DFT results

We ran r2SCAN+rVV10 on Li2CaGeBr6 [C2/c] and found that its formation energy is -1.5 eV per atom.
We ran r²SCAN on Fr2PuO4 [I4/mmm] and found that its formation energy is -2.4 eV per atom.
We ran DFT-LDA on NaAg4Cl5 [I4/mmm, tetragonal] (remark: doubtful: it includes the strain energy of another functional's geometry) and found that its formation energy is -0.8 eV per atom.
When PbGeSi4 [Imm2] is calculated with r²SCAN, the formation energy is 0.2 eV per atom.
When Nb2V2CoNi [Amm2, orthorhombic] is calculated with r²SCAN, the formation energy is -0.1 eV per atom.
We ran r2SCAN+rVV10 on Ge5Te6 [P-3m1, trigonal] and found that its formation energy is 0.0 eV per atom.
We ran GGA-PBEsol on MgSi2O5 [Cmcm] and found that its formation energy is -2.7 eV per atom.
We ran r2SCAN+rVV10 on SmBe2ScS5 [Cm, monoclinic] and found that its formation energy is -1.7 eV per atom.